Computed values

Fm-3m Cu(111) on Fm-3m PbSe(111) / r2SCAN+rVV10 / minimum interfacial distance: 2.71 angstrom
LaCoGe₃ [I4mm] / r2SCAN / bulk modulus: 103 GPa
YAB (yttrium aluminium borate) [R32], free holes / r2SCAN + SOC (remark: The holes are so heavy that they may hop rather than move in bands, which the calculation assumes) / Seebeck coefficient at 900 K and a carrier concentration of 1e+18 cm⁻³: 961 μV K⁻¹ / Seebeck coefficient at 900 K and a carrier concentration of 1e+19 cm⁻³: 763 μV K⁻¹ / Seebeck coefficient at 900 K and a carrier concentration of 1e+20 cm⁻³: 565 μV K⁻¹ / Seebeck coefficient at 900 K and a carrier concentration of 1e+21 cm⁻³: 369 μV K⁻¹
C2/c CaAl4O7(100) on P63/mmc SrAgP(10-12) / r2SCAN+rVV10 / W_sep: 0.92 J/m^2 / minimum interfacial distance: 2.39 angstrom / interfacial dipole energy: -0.70 eV
C₁₄H₁₄CuN₄O₈(011̄) surface [P1̄], H-terminated, with H (out of CH), C (out of CH), O, H (out of CH), CN, C (out of CH) and CH beneath / r2SCAN+rVV10 / surface energy per unit area: 0.28 J/m^2
ScFeGe [I4/mmm], magnetic moments reversed on every other (100) plane / PBEsol / density: 6.105 g/cm^3 / average nearest-neighbor distance ⟨dNN⟩: 2.510 angstrom
HfIr₃(110) (Pm3̄m)/GdScO₃(100) (Pnma) / r2SCAN+rVV10 with HSE06 band edges (remark: this method failed a lab check: a barrier's change between two metals on one substrate; 4f levels left out) / barrier height ΦBn: 2.75 eV / barrier height ΦBp: 3.54 eV
Rb₂Np₃IrO₁₂ [P1] / r2SCAN+U / magnetic moment per atom: 0.00 μB per atom